Crystal & Symmetry & Method & Remark & Result \\
\hline
Ga2TeSe4 & I4/m & HSEsol & - & net magnetic moment 0.00 μB per formula unit \\
CaIn2S4 & P-3m1 & r²SCAN+rVV10 & - & total magnetic moment 0.00 μB per formula unit \\
γ-ZnCl$_2$ & - & r²SCAN+rVV10 & - & total magnetic moment per formula unit 0.00 μB \\
LiZrPd & P4/nmm & r2SCAN & - & total magnetic moment 0.00 μB/formula unit \\
YCu2O4 & I41/a & vdW-DF2 & other calculations of this phase find no net moment & net moment 0.90 μB/formula unit \\
tetragonal SrGaAlS$_4$ & P4/nbm, tetragonal & r2SCAN & - & net magnetic moment 0.00 μB per formula unit \\
Zr2Ge3 & Pmmn & r2SCAN & - & magnetic moment per formula unit 0.00 μB \\
LaGdZn6Si3 & P-6 & r2SCAN & - & total spin moment per formula unit 0.00 μB \\
orthorhombic Ti$_2$Os$_3$Si & Cmcm, orthorhombic & r2SCAN & - & total magnetic moment 0.00 μB/formula unit \\
Ba2Ce2Mg2N5 & P-3m1 & r2SCAN & the magnetic order is undecided & magnetic moment per formula unit 0.80 μB \\
cubic LiBa$_2$Cd & Fm$\bar{3}$m, cubic & r2SCAN & - & magnetic moment per formula unit 0.00 μB \\
tetragonal Mn$_4$RhCo$_3$ & I4/mmm, tetragonal & PBEsol & - & magnetic moment per formula unit 16.03 μB \\